Simulation summary

compound	space group	method	formation energy [eV/atom]
MgPd2Cd	Fm-3m, No. 225	DFT-r2SCAN	-0.59